{"formula": "RhAuO2", "sg": "P63/mmc", "case": "at 600 K", "xc": "DFT (r2SCAN)", "frequency ω at which the normalized cumulative κ_L reaches 50% [1/cm]": 124, "frequency ω at which the normalized cumulative κ_L reaches 90% [1/cm]": 245}
{"formula": "Cu2SiSe2S", "sg": "Cmc21", "case": "at 300 K", "xc": "DFT (r2SCAN)", "frequency ω at which the normalized cumulative κ_L reaches 50% [1/cm]": 29, "frequency ω at which the normalized cumulative κ_L reaches 90% [1/cm]": 58}
{"formula": "Pr4NS3Cl3", "sg": "P63mc", "case": "at 300 K", "xc": "DFT (r2SCAN)", "frequency ω at which the normalized cumulative κ_L reaches 50% [1/cm]": 49, "frequency ω at which the normalized cumulative κ_L reaches 90% [1/cm]": 243}
{"formula": "ZnMgF4", "sg": "Pnc2", "case": "at 300 K", "xc": "DFT (r2SCAN)", "frequency ω at which the normalized cumulative κ_L reaches 50% [1/cm]": 76, "frequency ω at which the normalized cumulative κ_L reaches 90% [1/cm]": 215}
{"formula": "YBiFe2O6", "sg": "R3", "case": "at 300 K", "xc": "r²SCAN+U", "frequency ω at which the normalized cumulative κ_L reaches 50% [1/cm]": 48, "frequency ω at which the normalized cumulative κ_L reaches 90% [1/cm]": 172}
{"formula": "21H-silicon carbide", "sg": "P3m1", "case": "at 300 K", "xc": "DFT (r2SCAN)", "frequency ω at which the normalized cumulative κ_L reaches 50% [1/cm]": 159, "frequency ω at which the normalized cumulative κ_L reaches 90% [1/cm]": 346}
{"formula": "YP5 (yttrium pentaphosphide)", "sg": "P21/m", "case": "at 600 K", "xc": "DFT (r2SCAN)", "frequency ω at which the normalized cumulative κ_L reaches 50% [1/cm]": 70, "frequency ω at which the normalized cumulative κ_L reaches 90% [1/cm]": 153}
{"formula": "CuBSe2", "sg": "C2/m", "case": "at 300 K", "xc": "DFT (r2SCAN)", "frequency ω at which the normalized cumulative κ_L reaches 50% [1/cm]": 57, "frequency ω at which the normalized cumulative κ_L reaches 90% [1/cm]": 155}
{"formula": "Cr3GaMn2Se8", "sg": "R-3m", "case": "at 300 K", "xc": "DFT (r2SCAN)", "frequency ω at which the normalized cumulative κ_L reaches 50% [1/cm]": 41, "frequency ω at which the normalized cumulative κ_L reaches 90% [1/cm]": 108}
{"formula": "ZrMnLa2S6", "sg": "P21/c", "case": "at 300 K", "xc": "DFT (r2SCAN)", "frequency ω at which the normalized cumulative κ_L reaches 50% [1/cm]": 41, "frequency ω at which the normalized cumulative κ_L reaches 90% [1/cm]": 130}
{"formula": "UMnBa3S6", "sg": "R-3c", "case": "at 600 K", "xc": "r²SCAN+rVV10", "frequency ω at which the normalized cumulative κ_L reaches 50% [1/cm]": 35, "frequency ω at which the normalized cumulative κ_L reaches 90% [1/cm]": 109}
{"formula": "In3Pt2", "sg": "P-3m1", "case": "at 300 K", "xc": "DFT (r2SCAN)", "frequency ω at which the normalized cumulative κ_L reaches 50% [1/cm]": 36, "frequency ω at which the normalized cumulative κ_L reaches 90% [1/cm]": 84}
{"formula": "potassium electro-sodalite (Al3K4Si3O12)", "case": "at 600 K", "xc": "DFT (r2SCAN)", "frequency ω at which the normalized cumulative κ_L reaches 50% [1/cm]": 60, "frequency ω at which the normalized cumulative κ_L reaches 90% [1/cm]": 472}
{"formula": "VMg30CaO32", "sg": "P4/mmm", "case": "at 300 K", "xc": "r²SCAN+U", "frequency ω at which the normalized cumulative κ_L reaches 50% [1/cm]": 97, "frequency ω at which the normalized cumulative κ_L reaches 90% [1/cm]": 244}
{"formula": "GaAu2NiO6", "sg": "C2/c", "case": "at 600 K", "xc": "r²SCAN+U", "frequency ω at which the normalized cumulative κ_L reaches 50% [1/cm]": 63, "frequency ω at which the normalized cumulative κ_L reaches 90% [1/cm]": 137}
{"formula": "CaSrBa2Se4", "sg": "P2/m", "case": "at 600 K", "xc": "r²SCAN+rVV10", "frequency ω at which the normalized cumulative κ_L reaches 50% [1/cm]": 45, "frequency ω at which the normalized cumulative κ_L reaches 90% [1/cm]": 95}
{"formula": "SrBaAs4", "sg": "Pm", "case": "at 600 K", "xc": "r²SCAN+rVV10", "frequency ω at which the normalized cumulative κ_L reaches 50% [1/cm]": 43, "frequency ω at which the normalized cumulative κ_L reaches 90% [1/cm]": 101}
{"formula": "MnZn3Se4", "sg": "I-42m", "case": "at 300 K", "xc": "DFT (r2SCAN)", "frequency ω at which the normalized cumulative κ_L reaches 50% [1/cm]": 38, "frequency ω at which the normalized cumulative κ_L reaches 90% [1/cm]": 97}
{"formula": "W3VSe8", "sg": "P-6m2", "case": "at 600 K", "xc": "r²SCAN+rVV10", "frequency ω at which the normalized cumulative κ_L reaches 50% [1/cm]": 70, "frequency ω at which the normalized cumulative κ_L reaches 90% [1/cm]": 112}
{"formula": "W2CrAlO8", "sg": "P2/c", "case": "at 300 K", "xc": "r²SCAN+U", "frequency ω at which the normalized cumulative κ_L reaches 50% [1/cm]": 74, "frequency ω at which the normalized cumulative κ_L reaches 90% [1/cm]": 230}
{"formula": "NiSO4·H2O", "sg": "C2/c", "case": "at 300 K", "xc": "r²SCAN+U", "frequency ω at which the normalized cumulative κ_L reaches 50% [1/cm]": 71}
{"formula": "Lu2BaO4", "sg": "Pnma", "case": "at 300 K", "xc": "DFT (r2SCAN)", "frequency ω at which the normalized cumulative κ_L reaches 50% [1/cm]": 60, "frequency ω at which the normalized cumulative κ_L reaches 90% [1/cm]": 136}
{"formula": "Li4PbO4 (lithium orthoplumbate)", "sg": "Cmcm", "case": "at 300 K", "xc": "DFT (r2SCAN)", "frequency ω at which the normalized cumulative κ_L reaches 50% [1/cm]": 50, "frequency ω at which the normalized cumulative κ_L reaches 90% [1/cm]": 247}
{"formula": "CdHPO3 (cadmium phosphite)", "sg": "R-3", "case": "at 300 K", "xc": "DFT (r2SCAN)", "frequency ω at which the normalized cumulative κ_L reaches 50% [1/cm]": 39, "frequency ω at which the normalized cumulative κ_L reaches 90% [1/cm]": 85}